Calculated properties

BaN6 [P21/m] by HSE06+BSE → binding energy of the lowest direct exciton 2.380 eV, refractive index at 589 nm with excitons 1.845
YAl3B4O12 [R32], at 16 GPa by G0W0+BSE → binding energy of the lowest direct exciton 1.408 eV, energy of the lowest bright exciton 7.554 eV, refractive index at 589 nm with excitons 1.771; vs measured: YAl3B4O12 (R32) at ambient pressure: refractive index 1.7553 (at 1064 nm, in the basal plane)
coesite (silica), -1% biaxial strain parallel to (010) by HSE06+BSE → binding energy of the lowest direct exciton 1.025 eV, refractive index at 589 nm with excitons 1.651; vs measured: unstrained SiO2 (moganite, C2/c): refractive index 1.52 (at 589 nm, mean index); unstrained SiO2 (α-quartz, P3121): exciton binding energy 0.6 eV (single crystal, approximate, absorption edge minus first exciton peak)
ordered NaBa$_{0.5}$Sr$_{0.5}$BO$_3$ [#12], 40% unlike-species pairs, C2/m ordering by HSE06+BSE → binding energy of the lowest direct exciton 0.752 eV, refractive index at 589 nm with excitons 1.783
CaSnC$_2$O$_6$ [#148], +1.5% biaxial strain parallel to (0001) by G0W0+BSE → binding energy of the lowest direct exciton 1.009 eV, energy of the lowest bright exciton 5.293 eV, refractive index at 589 nm with excitons 1.909
ferroelectric lithium tantalate [#161] by G0W0+BSE → binding energy of the lowest direct exciton 0.565 eV, energy of the lowest bright exciton 5.170 eV, refractive index at 589 nm with excitons 2.265; vs measured: refractive index 2.176 (single crystal, n0)
KCO$_2$H [#63], -1% biaxial strain parallel to (100) by HSE06+BSE → binding energy of the lowest direct exciton 3.710 eV, energy of the lowest bright exciton 5.264 eV
CsAlF$_4$ (cesium tetrafluoroaluminate) [#123], using the RbAlF$_4$ cell parameters by HSE06+BSE → binding energy of the lowest direct exciton 1.296 eV, energy of the lowest bright exciton 8.829 eV, refractive index at 589 nm with excitons 1.562
trigonal silver dicyanamide [#152], [0001]–[11$\bar{2}$0] shear strain: +4.5% by HSE06+BSE → binding energy of the lowest direct exciton 0.586 eV, refractive index at 589 nm with excitons 2.106
BaO$_3$ [#41] by HSE06+BSE → binding energy of the lowest direct exciton 2.259 eV
Cs$_2$InH$_4$F [#123] by HSE06+BSE → binding energy of the lowest direct exciton 0.839 eV
C$_2$F$_4$ (tetrafluoroethylene) [#14], at 4 gigapascals by HSE06+BSE → binding energy of the lowest direct exciton 3.833 eV, energy of the lowest bright exciton 4.899 eV, refractive index at 589 nm with excitons 1.590
NaGaS2 [P-3m1] by HSE06+BSE → binding energy of the lowest direct exciton 0.392 eV
α-cristobalite germanium dioxide by G0W0+BSE → binding energy of the lowest direct exciton 0.965 eV, refractive index at 589 nm with excitons 1.659; vs measured: GeO2 (amorphous): refractive index 1.607 (at 589 nm)
AlNbO$_4$ (aluminum niobate) [#65] by HSE06+BSE → binding energy of the lowest direct exciton 0.564 eV
C$_2$H$_6$N$_{10}$S$_2$ [#2], -0.5% biaxial strain parallel to (001) by HSE06+BSE → binding energy of the lowest direct exciton 1.335 eV, energy of the lowest bright exciton 2.194 eV